Computed values

DFT (r2SCAN) gives tetragonal LaYV₂O₈ [I4̄, no. 82] a volume of 12.6 Å³ per atom.
vdW-DF3-opt1 gives tetragonal W₂RuIr [I4/mmm, no. 139] a volume of 14.8 Å³ per atom.
TM predicts that hexagonal Sc₂CSb [P6₃/mmc, no. 194] has a volume of 17.7 Å³ per atom.
DFT (r2SCAN) gives monoclinic Y₄Co₂InGa₃ [Cm, no. 8] (-1.5% uniaxial strain along [010]) a volume of 21.0 Å³ per atom.